{"formula": "hexagonal VP(10-10)/δ-NbN(100) junction", "xc": "r²SCAN+rVV10", "shortest interatomic distance across the interface [Å]": 2.48, "contact potential difference [eV]": 1.70}
{"formula": "Td-WTe2(001)/triclinic HfZrO4(110) [baddeleyite (110)] junction", "xc": "r²SCAN+rVV10", "shortest interatomic distance across the interface [Å]": 2.91, "interface dipole potential [eV]": -0.16}
{"formula": "cubic TiN(100)/cubic ZnS(110) junction", "xc": "r²SCAN+rVV10", "shortest interatomic distance across the interface [Å]": 2.64, "interface dipole potential [eV]": -1.19}
{"formula": "cubic PtAl(100)/orthorhombic BaCO3(101) junction", "xc": "r²SCAN+rVV10", "shortest interatomic distance across the interface [Å]": 1.87, "interface dipole potential [eV]": 2.08}
{"formula": "cubic YIr2(111)/pyrite-type RuTe2(111) junction", "xc": "r²SCAN+rVV10", "shortest interatomic distance across the interface [Å]": 2.70, "interface dipole potential [eV]": -1.40}
{"formula": "fcc Ag(110)/tetragonal CuAlSe2(110) junction, coincidence cell 3", "xc": "r²SCAN+rVV10", "shortest interatomic distance across the interface [Å]": 2.58, "interface dipole potential [eV]": -0.608}
{"formula": "Ibam SiS2(100) on Pn-3m SiC2N4(111)", "xc": "r²SCAN+rVV10", "shortest interatomic distance across the interface [Å]": 1.71}
{"formula": "hexagonal AuSn(10-10)/hexagonal WS2(0001) junction", "xc": "r²SCAN+rVV10", "shortest interatomic distance across the interface [Å]": 2.97, "interface dipole potential [eV]": -0.149}